Simulation summary

HSE06 hybrid DFT predicts that CuCoRhF<sub>6</sub> (copper cobalt rhodium fluoride) (space group Pc) has a computed bandgap of 0.1 eV.
r2SCAN meta-GGA predicts that Sr2Rh4AuSn3 (space group P-4m2) has a strontium 4d density of states at the Fermi energy per eV per strontium atom of 0.31, a rhodium 4d density of states at the Fermi energy per eV per rhodium atom of 0.43, a gold 5d density of states at the Fermi energy per eV per gold atom of 0.18, a tin 5s density of states at the Fermi energy per eV per tin atom of 0.043 and a tin 5p density of states at the Fermi energy per eV per tin atom of 0.36.